Formula  Symmetry  Case  Functional  Result
Eu3Os2O10  C2/m  -  DFT (r2SCAN)  electronic density of states at the Fermi level N(E_F) 0.76 per eV per atom
monoclinic Al2AsN2P2Sb3  Cm  on the lattice of In3Al2AsN2P2  DFT (PBEsol)  density of states within about 0.2 eV of the Fermi energy 0.275 states/eV per atom